Calculated properties

[r2SCAN+rVV10] Cd4CsAs3 (P4/mmm): 298 K rms displacement ⟨u_c²⟩^(1/2) of cesium atoms = 0.154 Å, rms vibrational amplitude of cesium in a direction perpendicular to c at 298 K = 0.164 Å, 298 K rms displacement ⟨u_c²⟩^(1/2) of cadmium atoms = 0.159 Å, rms vibrational amplitude of cadmium in a direction perpendicular to c at 298 K = 0.122 Å, 298 K rms displacement ⟨u_c²⟩^(1/2) of arsenic atoms = 0.123 Å, rms vibrational amplitude of arsenic in a direction perpendicular to c at 298 K = 0.124 Å
[r²SCAN] SrSnP2O8 (C2/c): root-mean-square displacement of strontium atoms along a at 298 K = 0.088 Å, rms vibrational amplitude of Sr in the b direction at 298 K = 0.101 Å, 298 K rms displacement ⟨u_c²⟩^(1/2) of strontium atoms = 0.100 Å, root-mean-square displacement of tin atoms along a at 298 K = 0.066 Å, rms vibrational amplitude of Sn in the b direction at 298 K = 0.065 Å, 298 K rms displacement ⟨u_c²⟩^(1/2) of tin atoms = 0.069 Å
[r2SCAN+rVV10] ZrIn3Sc3Se8 (R-3m): 298 K rms displacement ⟨u_c²⟩^(1/2) of selenium atoms = 0.104 Å, rms vibrational amplitude of selenium in a direction perpendicular to c at 298 K = 0.094 Å
[r²SCAN] RbC2O2 (C2/m): root-mean-square displacement of rubidium atoms along a at 298 K = 0.174 Å, rms vibrational amplitude of Rb in the b direction at 298 K = 0.147 Å, 298 K rms displacement ⟨u_c²⟩^(1/2) of rubidium atoms = 0.153 Å, root-mean-square displacement of carbon atoms along a at 298 K = 0.161 Å, rms vibrational amplitude of C in the b direction at 298 K = 0.118 Å, 298 K rms displacement ⟨u_c²⟩^(1/2) of carbon atoms = 0.148 Å
[r²SCAN] Sc2RuSi2 (C2/m): root-mean-square displacement of silicon atoms along a at 298 K = 0.075 Å, rms vibrational amplitude of Si in the b direction at 298 K = 0.068 Å, 298 K rms displacement ⟨u_c²⟩^(1/2) of silicon atoms = 0.071 Å
[r2SCAN+rVV10] ThSc3Rb3Te8 (R-3m): 298 K rms displacement ⟨u_c²⟩^(1/2) of tellurium atoms = 0.115 Å, rms vibrational amplitude of tellurium in a direction perpendicular to c at 298 K = 0.108 Å
[r2SCAN+U] VAlGa2O6 (C2/c): root-mean-square displacement of vanadium atoms along a at 298 K = 0.064 Å, rms vibrational amplitude of V in the b direction at 298 K = 0.056 Å, 298 K rms displacement ⟨u_c²⟩^(1/2) of vanadium atoms = 0.055 Å, root-mean-square displacement of oxygen atoms along a at 298 K = 0.072 Å, rms vibrational amplitude of O in the b direction at 298 K = 0.070 Å, 298 K rms displacement ⟨u_c²⟩^(1/2) of oxygen atoms = 0.066 Å
[r²SCAN] InRuO4 (P21/c): root-mean-square displacement of oxygen atoms along a at 298 K = 0.079 Å, rms vibrational amplitude of O in the b direction at 298 K = 0.083 Å, 298 K rms displacement ⟨u_c²⟩^(1/2) of oxygen atoms = 0.077 Å
[r²SCAN] TaLi6KO6 (R-3m): 298 K rms displacement ⟨u_c²⟩^(1/2) of potassium atoms = 0.135 Å, rms vibrational amplitude of potassium in a direction perpendicular to c at 298 K = 0.115 Å, 298 K rms displacement ⟨u_c²⟩^(1/2) of lithium atoms = 0.092 Å, rms vibrational amplitude of lithium in a direction perpendicular to c at 298 K = 0.099 Å, 298 K rms displacement ⟨u_c²⟩^(1/2) of tantalum atoms = 0.057 Å, rms vibrational amplitude of tantalum in a direction perpendicular to c at 298 K = 0.063 Å
[r2SCAN+U] Al2NiGeO6 (R3): 298 K rms displacement ⟨u_c²⟩^(1/2) of nickel atoms = 0.060 Å, rms vibrational amplitude of nickel in a direction perpendicular to c at 298 K = 0.055 Å, 298 K rms displacement ⟨u_c²⟩^(1/2) of aluminum atoms = 0.058 Å, rms vibrational amplitude of aluminum in a direction perpendicular to c at 298 K = 0.056 Å, 298 K rms displacement ⟨u_c²⟩^(1/2) of germanium atoms = 0.051 Å, rms vibrational amplitude of germanium in a direction perpendicular to c at 298 K = 0.049 Å
[r²SCAN] alpha-sodium metaaluminate: 298 K rms displacement ⟨u_c²⟩^(1/2) of sodium atoms = 0.076 Å, rms vibrational amplitude of sodium in a direction perpendicular to c at 298 K = 0.084 Å, 298 K rms displacement ⟨u_c²⟩^(1/2) of aluminum atoms = 0.061 Å, rms vibrational amplitude of aluminum in a direction perpendicular to c at 298 K = 0.055 Å, 298 K rms displacement ⟨u_c²⟩^(1/2) of oxygen atoms = 0.064 Å, rms vibrational amplitude of oxygen in a direction perpendicular to c at 298 K = 0.061 Å
[r2SCAN+rVV10] ordered Mg0.5Cd0.5Se0.5S0.5 (R3m): 298 K rms displacement ⟨u_c²⟩^(1/2) of sulfur atoms = 0.123 Å, rms vibrational amplitude of sulfur in a direction perpendicular to c at 298 K = 0.113 Å
[r²SCAN] Pd2Ni2TiHf2As4 (Pm): root-mean-square displacement of arsenic atoms along a at 298 K = 0.071 Å, rms vibrational amplitude of As in the b direction at 298 K = 0.069 Å, 298 K rms displacement ⟨u_c²⟩^(1/2) of arsenic atoms = 0.072 Å
[r²SCAN] magnesium pyroborate (P-1): root-mean-square displacement of magnesium atoms along a at 298 K = 0.075 Å, rms vibrational amplitude of Mg in the b direction at 298 K = 0.072 Å, 298 K rms displacement ⟨u_c²⟩^(1/2) of magnesium atoms = 0.071 Å, root-mean-square displacement of boron atoms along a at 298 K = 0.076 Å, rms vibrational amplitude of B in the b direction at 298 K = 0.065 Å, 298 K rms displacement ⟨u_c²⟩^(1/2) of boron atoms = 0.067 Å
[r2SCAN+U] CuNi2P2O8 (P2_1/c): root-mean-square displacement of phosphorus atoms along a at 298 K = 0.064 Å, rms vibrational amplitude of P in the b direction at 298 K = 0.062 Å, 298 K rms displacement ⟨u_c²⟩^(1/2) of phosphorus atoms = 0.063 Å, root-mean-square displacement of oxygen atoms along a at 298 K = 0.084 Å, rms vibrational amplitude of O in the b direction at 298 K = 0.077 Å, 298 K rms displacement ⟨u_c²⟩^(1/2) of oxygen atoms = 0.084 Å